Calculated properties

We ran HSE06 on the Mg₂CdZn₂Se₅(100) surface (I-4m2) (6.2 Å thick) and found that its surface ionization energy is 6.16 eV.
When the MgZn₂Se₂Te(100) surface (Imm2) (8.3 Å thick) is calculated with LDA, the surface ionization energy is 5.96 eV.
We ran PBEsol on the CdPbAsP(010) surface (Cc) (4.3 Å thick) and found that its surface ionization energy is 5.17 eV.
We ran r2SCAN+rVV10 on the As₂S₃O₁₂(010) surface (P2₁/c) (top layer O (out of AsO₃), then SO (out of SO₄), O (out of SO₃), AsO₂ (out of AsO₃), a half-occupied layer of As₂O₂, O (out of AsO₃), SO, SO₂ (out of SO₃), 3 O (out of SO₄), SO₄, SO₃, SO, AsO₂ (out of AsO₃) and As₂O₂, from the bulk band edges) and found that its surface ionization energy is 8.72 eV.
When the SnV₄S₈(100) surface (F-43m) (top layer 2 S, then 2 S and 2 V, from the bulk band edges) is calculated with r2SCAN, the surface ionization energy is 5.42 eV.
When the LiAsSe₂(10-14) surface (R-3m) is calculated with r2SCAN+rVV10, the surface ionization energy is 4.82 eV.
We ran HSE06 on the (110) surface of Mg3HgSe4 (P-43m) (ending in Mg2Se2 over MgHgSe2, from the bulk band edges) and found that its surface ionization energy is 6.51 eV.
We ran r2SCAN on the In₂AlN₃(110) surface (Cmc2₁) (top layer N, then In, from the bulk band edges) and found that its surface ionization energy is 5.67 eV.
We ran HSEsol+SOC on the anatase-type TaNO(100) surface (7.8 Å thick) and found that its surface ionization energy is 7.17 eV.
We ran r2SCAN+D3(BJ)-ATM on the Bi₂SeO₆(110) surface (Ccce) (8.0 Å thick) and found that its surface ionization energy is 6.85 eV.
When the (011) surface of anorpiment (As2S3) (P-1) (ending in S over S, As, As and S, from the bulk band edges) is calculated with HSE06, the surface ionization energy is 6.47 eV.
We ran r2SCAN+rVV10 on the Bi₆Sb₄Se₁₅(0001) surface (P-3) and found that its surface ionization energy is 6.38 eV.